Computed values

DFT-PBEsol gives Pt4Sn (P4/m) a net magnetization of 0.0 μB/atom. DFT-r2SCAN predicts that ZrTiCS (P-3m1) has a minimum Ti–C interatomic distance of 2.20 Å, a minimum Zr–C interatomic distance of 2.30 Å and a minimum Ti–S interatomic distance of 2.55 Å. r2SCAN+rVV10 predicts that C5H11NO2S (C2/c) has an electron DOS mass mde of 1.8 m₀, a conduction-band effective DOS at 300 K of 6.2e+19 cm^-3, a spacing of the two lowest CBs of 0.15 eV, a hole eff. mass of 5.0 m₀, a valence-band density-of-states effective mass of 5.7 m₀ and a valence band effective density of states Nv at 300 K of 3.4e+20 cm^-3. PET-OMat-S (machine-learned potential) gives monoclinic ordered FeSi1.25Ge0.75 (C2) a S-wave velocity of the polycrystalline material of 3.420 km s⁻¹ and a Debye characteristic temperature from elastic data of 454.1 K. DFT (LDA) predicts that Ti2RuRh (Fm-3m) has a ΔEf of -0.7 eV/atom. DFT-HSE06 predicts that interstitial Na (Na_i) diffusion in zinc-blende ZnS (1+ charge state) (remark: this method missed its lab check) has a migration energy for three-dimensional diffusion of 0.99 eV. r2SCAN+U predicts that monoclinic Na5PuO6 (C2/m) has a net magnetization of 0.1 μB/atom. HISS predicts that cubic Laves phase ScCo2 has a near-Fermi-level density of states (DOS, window half-width ≈ 0.2 eV) of 0.447 states/eV per atom, a spin polarisation of the electronic states near the Fermi level of -48.25 % and a highest spin magnetic moment among all atomic sites of 1.735 μB. r2SCAN+rVV10 predicts that monoclinic AgAuBr4 (C2/c) has a ⟨q_Bader⟩(Ag) of 0.53 e, a ⟨q_Bader⟩(Au) of 0.54 e and a ⟨q_Bader⟩(Br) of -0.27 e. r2SCAN with HSE06 band edges gives W on Si(001) (remark: this method failed a lab check: a barrier's change between two nitrides or other such compounds on Si or Ge) an n-SBH of 0.444 eV and a p-SBH of 0.675 eV. Measurements on W on Si find a Schottky barrier for electrons of 0.66 eV (2.7e+15 carriers per cm³, n-type, C-V) and a Schottky barrier for holes of 0.45 eV (p-type). DFT-PBEsol predicts that rhombohedral BaPtZnIn (R3m) has a minimum optical phonon frequency ω_min at the Γ point (imaginary modes negative) of 62.02 cm^-1. DFT-r2SCAN gives La2Ni2SbAs (P-6m2) a ⟨q_Bader⟩(La) of 1.55 e, a ⟨q_Bader⟩(Ni) of -0.49 e, a ⟨q_Bader⟩(Sb) of -0.91 e and a ⟨q_Bader⟩(As) of -1.22 e. GW (G₀W₀@r2SCAN) gives orthorhombic P2O3F4 (Pcca) a theoretical Eg of 10.7 eV. DFT-r2SCAN gives trigonal Zn2Al7 (P-31m) an electronic density of states at the Fermi level N(EF) of 0.35 per eV per atom. DFT-r2SCAN predicts that tetragonal BaLaMnO4 (I4mm) has an average volume per atom of 14 Å3/atom. r2SCAN+U gives trigonal ZnCoTeO6 (P-31c) (600 K) a median mean free path (MFP) of heat-conducting phonons of 12 nm, a median phonon group velocity (heat-carrying modes) of 3.2 km s⁻¹ and a median τph (heat carriers) of 3.1 ps.